- LiLaRhO4 in I4/mcm: r2SCAN meta-GGA total spin moment per formula unit 0.00 μB
- BiCrOsO6 in P-31c, no. 163: r2SCAN+U total spin moment per formula unit 0.00 μB
- BaSc2Ga2 in I4/mmm, no. 139: DFT (PBE) total spin moment per formula unit 0.00 μB
- rhombohedral BaTiO3 in R3m, no. 160: HSE06 hybrid DFT total spin moment per formula unit 0.00 μB
- Cu4Ga in I4/m, no. 87: r2SCAN meta-GGA total spin moment per formula unit 0.00 μB
- xenotime YPO4 in I41/amd: HSE06 hybrid DFT total spin moment per formula unit 0.00 μB
- FeB2 in P2_1/m, no. 11: r2SCAN meta-GGA total spin moment per formula unit 0.00 μB
- Ca6InGa2 in Immm, no. 71: r2SCAN meta-GGA total spin moment per formula unit 0.40 μB
- TaMoCo4 in P-3m1, no. 164: rMGGAC total spin moment per formula unit 7.77 μB
- Dy4TcGa12 in Im-3m: r2SCAN meta-GGA (remark: 4f moments left out) total spin moment per formula unit 0.00 μB
- BaSe2 in C222_1, no. 20: r2SCAN+rVV10 total spin moment per formula unit 0.00 μB
- CdSiP2 in I-42d, no. 122: DFT (PBE) total spin moment per formula unit 0.00 μB
- Sn2WO5 in Cmcm, no. 63: DFT (PBEsol) total spin moment per formula unit 0.00 μB
- BeThN2 in Pna21: r2SCANh total spin moment per formula unit 0.00 μB
- brownmillerite Ca2Al2O5: r2SCAN meta-GGA total spin moment per formula unit 0.00 μB
- Zr2Ir in I4/mcm, no. 140: r2SCAN meta-GGA total spin moment per formula unit 0.00 μB
- CaLaMo2O6 in Pm, no. 6: r2SCAN+U total spin moment per formula unit 0.00 μB
- Ti5N2 in C2/c, no. 15: r2SCAN meta-GGA total spin moment per formula unit 0.00 μB
- RbLiMnI4 in I-4, no. 82: r2SCAN+U total spin moment per formula unit 0.00 μB
- YbMnIn5 in P4/mmm, no. 123: r2SCAN meta-GGA (remark: 4f moments left out; another spin order may be lower) total spin moment per formula unit 3.48 μB
- higher manganese silicide Mn15Si26: r2SCANh (remark: in its own antiferromagnetic order) total spin moment per formula unit 0.00 μB
- CdAlBiTe in R3m, no. 160: r2SCAN+rVV10 total spin moment per formula unit 0.00 μB
- ScAlO3 perovskite: HSE06 hybrid DFT total spin moment per formula unit 0.00 μB
- CoCu3Ni in Cm, no. 8: DFT (PBEsol) (remark: another spin order may be lower) total spin moment per formula unit 2.00 μB